pyrochlore-type scandium disilicate, conduction electrons by HSE06 + spin-orbit coupling => thermopower S with 1e+18 carriers/cm³ at 900 K -896 μV K⁻¹, thermopower S with 1e+19 carriers/cm³ at 900 K -698 μV K⁻¹, thermopower S with 1e+20 carriers/cm³ at 900 K -500 μV K⁻¹, thermopower S with 1e+21 carriers/cm³ at 900 K -303 μV K⁻¹